Computed values

According to PBEsol, Ru2Rh (R32) has a ρ × λ parallel to the c axis of 5.814 10⁻¹⁶ Ω m². At the r2SCAN level, SrScSn (P4/nmm) shows a ρ × λ parallel to the c axis of 28.75 10⁻¹⁶ Ω m². At the PBEsol level, SrAlGaGe<sub>2</sub> (I-4m2) shows a ρ × λ parallel to the c axis of 18.66 10⁻¹⁶ Ω m². At the r2SCAN level, Hf<sub>2</sub>SnSb<sub>3</sub> (P-4m2) shows a ρ × λ parallel to the c axis of 51.50 10⁻¹⁶ Ω m². At the r2SCAN level, MgRh5 (P-62m) shows a ρ × λ parallel to the c axis of 12.73 10⁻¹⁶ Ω m². According to r2SCAN, RhCu2Al3 (P4/mmm) has a ρ × λ parallel to the c axis of 9.513 10⁻¹⁶ Ω m². At the r2SCAN level, Mg<sub>4</sub>RhCu (P4/mmm) shows a ρ × λ parallel to the c axis of 15.43 10⁻¹⁶ Ω m². At the r2SCAN level, Ti<sub>4</sub>Pd (I4/mmm) shows a ρ × λ parallel to the c axis of 15.11 10⁻¹⁶ Ω m². According to r2SCAN, Sr<sub>3</sub>ZnIn<sub>2</sub> (P4/mmm) has a ρ × λ parallel to the c axis of 13.32 10⁻¹⁶ Ω m². At the r2SCAN level, SrRhP (P6<sub>3</sub>/mmc) (remark: doubtful) shows a ρ × λ parallel to the c axis of 103.3 10⁻¹⁶ Ω m². According to r2SCAN, ScAu<sub>3</sub>Al<sub>2</sub> (P4/mmm) (remark: doubtful) has a ρ × λ parallel to the c axis of 13.65 10⁻¹⁶ Ω m². According to r2SCAN, La2PtSe (R-3m) has a ρ × λ parallel to the c axis of 83.34 10⁻¹⁶ Ω m². According to PBEsol, Mg<sub>2</sub>Cu (P6<sub>3</sub>/mmc) (constrained to the Mg<sub>2</sub>Pd lattice) has a ρ × λ parallel to the c axis of 10.53 10⁻¹⁶ Ω m². At the r²SCAN+rVV10 level, Ni<sub>2</sub>CuAl<sub>2</sub> (P3m1) shows a ρ × λ parallel to the c axis of 11.29 10⁻¹⁶ Ω m². According to r2SCAN, CaRh3InGe (P-6m2) has a ρ × λ parallel to the c axis of 5.556 10⁻¹⁶ Ω m². According to AM05, InSn<sub>3</sub> (I4/mmm) has a ρ × λ parallel to the c axis of 6.437 10⁻¹⁶ Ω m².